Calculated properties

Within HSE06, NaV3Cl8 [R-3m] is found to have a sizes of the largest moments within atomic spheres (V) of 2.29 μB. Within HSE06, In2UBr4Cl2 [C2/m] is found to have a sizes of the largest moments within atomic spheres (U) of 1.87 μB. Within HSE06, Li5OsO6 [C2/m] is found to have a sizes of the largest moments within atomic spheres (Os) of 0.42 μB. Within HSE06, WSe6ICl6 [P-1] is found to have a sizes of the largest moments within atomic spheres (W) of 0.59 μB. Within HSE06, KAg2VBr6 [P1] is found to have a sizes of the largest moments within atomic spheres (V) of 1.85 μB. Cu(AsF6)2 [P-1] was studied in HSE06, where its sizes of the largest moments within atomic spheres (Cu) equals 0.85 μB. Within HSE06, Mg2TiTa2O8 [C2/c] is found to have a sizes of the largest moments within atomic spheres (Ti) of 1.30 μB. CsK2VCl6 [R3] was studied in HSE06, where its sizes of the largest moments within atomic spheres (V) equals 1.77 μB.